[r²SCAN] Sc2NiGe3 (Cm): electric field gradient (EFG) V_zz at nickel nuclei = 2.08 ×10²¹ V/m², asymmetry parameter of the electric field gradient at Ni = 0.15, size of the Ni NMR quadrupolar coupling C_Q = 8.15 MHz, max. NQR freq. (Ni) = 4.09 MHz
[HSE] Cs3F9Hg2Li (P-3m1): calculated single-spin-channel band gap = 4.49 eV
[r²SCAN] GdMoO4Cl (C2/m), at 300 K: phonon thermal conductivity = 1.9 W/(m K), k_L (no isotope scattering) = 1.9 W/(m K), κ_L at 100 nm grain size = 1.6 W/(m K), phonon thermal diffusivity = 1.0 mm²/s, volumetric heat capacity at constant volume = 1.85 MJ/(m³ K), heat-capacity-weighted anharmonic phonon linewidth as a percentage of frequency = 4.4
[DD-RSH-CAM] rutile O2Sn (P42/mnm), interstitial Zn atom (remark: further charges may be stable): trap depth E_c − E_t (+2/+1) = 0.10 eV, trap depth E_c − E_t (+1/0) = 0.03 eV